Crystal & Space group & Functional & Result \\
\hline
AgPbO2 & C2/m & r2SCAN meta-GGA & electronic permittivity 6.74; lowest optical vibration at Γ 55 cm⁻¹; highest vibration at Γ, with the longitudinal shift 572 cm⁻¹; mean frequency of the polar vibrations 92 cm⁻¹ \\
monoclinic NaBeF$_{3}$ & P2$_{1}$ & r2SCAN meta-GGA & electronic permittivity 1.78 \\
cubic LiAsF$_{6}$ & Fm-3m & r2SCAN meta-GGA & electronic permittivity 1.85; lowest optical vibration at Γ -59 cm⁻¹; highest vibration at Γ, with the longitudinal shift 760 cm⁻¹ \\
monoclinic RbVTeO$_{6}$ & C2 & r2SCAN meta-GGA & electronic permittivity 4.50; lowest optical vibration 45 cm⁻¹; highest vibration at Γ, with the longitudinal shift 969 cm⁻¹; largest principal Born charge of V 9.27 e; largest principal refractive index 2.21 \\